{"compound": "Au13Pd2", "space_group": "P-1, triclinic", "method": "r2SCAN meta-GGA", "energy of formation [eV/atom]": 0.0}
{"compound": "Ag2VO8P2", "space_group": "P21/c, monoclinic", "method": "r2SCAN+U shifted to the HSE06 gap", "refractive index at 589 nm (at 31° from c)": 1.82, "refractive index at 589 nm (at 40° from a)": 1.92, "refractive index at 589 nm (along b)": 1.94}